Crystal, Symmetry, System, Method, Remark, Result
Sc2AgSn, P4/mmm, -, r²SCAN, -, "mean ε2 over 800–2500 nm (interband only, no Drude term) 23"
Hf3TaC2As2, P3m1, -, r²SCAN, -, DOS at the Fermi level 0.39 per eV per atom
GeIr2Se5, P2/m, -, r²SCAN+rVV10, -, calculated minimum vertical band gap in the presence of SOC 1.08 eV
SbAsSe3, P2_1/m, conduction-band electrons, HSE06 + SOC, -, Seebeck coefficient α for a doping density of 1e+18/cm³ at 300 K -349 μV/K; Seebeck coefficient α for a doping density of 1e+19/cm³ at 300 K -167 μV/K; Seebeck coefficient α for a doping density of 1e+20/cm³ at 300 K -93 μV/K; Seebeck coefficient α for a doping density of 1e+21/cm³ at 300 K -54 μV/K
kappa-Al2O3, -, "hydrogen interstitial (H_i), in the growth that favours it most", r²SCAN with HSE06 band edges, -, defect formation energy at the valence band maximum (q = +1) -2.34 eV; defect formation energy at the valence band maximum (q = -1) 7.42 eV
CaBiO(CO3)F, Pcca, conduction-band electrons, HSE06 + SOC, -, Seebeck coefficient α for a doping density of 1e+18/cm³ at 600 K -564 μV/K; Seebeck coefficient α for a doping density of 1e+19/cm³ at 600 K -366 μV/K; Seebeck coefficient α for a doping density of 1e+20/cm³ at 600 K -178 μV/K; Seebeck coefficient α for a doping density of 1e+21/cm³ at 600 K -49 μV/K
"film of Pm-3m TmAu (100) on R-3c ScBO3 (10-14), coincidence cell 2", -, -, r²SCAN+rVV10, this method failed a lab check: work of separation, ideal work of separation (W_sep) 1.47 J/m2
pyrite-type OsS2, Pa-3, -, r²SCAN + SOC, "The undoped crystal's own electrons and holes change the coefficient by 10 μV/K or more up to 10²⁰ per cm³ at 300 K, up to 10²¹ at 600 K and up to 10²¹ at 900 K, and the second set's often at heavier doping and lower temperature too. Those values, of which some even have their sign reversed, hang on the gap, and on giving electrons and holes the same relaxation time. r2SCAN usually makes a gap too narrow. HSE06 gives these bands a gap of 0.67 eV", "S (undoped, τ ∝ 1/DOS, 300 K) -131 μV/K; S (undoped, τ ∝ 1/DOS, 600 K) -88 μV/K; S (undoped, τ ∝ 1/DOS, 900 K) -76 μV/K"
film of Fm-3m Au (110) on Cmm2 V2MoO8 (010), -, -, r²SCAN+rVV10, -, shortest nearest-neighbor distance across the interface 2.22 Å; interface dipole -1.05 eV
YZnSi, P6_3/mmc, -, r²SCAN, -, "plasma energy ħω_p 3.66 eV; vF,rms 5.07 ×10⁵ m/s; interconnect figure of merit ρλ 19.5 ×10⁻¹⁶ Ω m²; min. plasma freq. 2.61 eV; ħω_p (max) 4.09 eV; resistivity–mean free path product along the best axis 15.9 ×10⁻¹⁶ Ω m²"
Y2Ru2Zn, Immm, -, PET-MAD-S 1.6 (machine-learned potential), without LO-TO splitting, highest optical phonon frequency at Γ 209 cm^-1
BaSiSe3, P2_1/c, -, r²SCAN+rVV10 shifted to the HSE06 gap, -, refractive index at 589 nm for light polarized along a 2.19; b-axis refractive index at 589 nm 2.33; refractive index along c* at a wavelength of 589 nm 2.34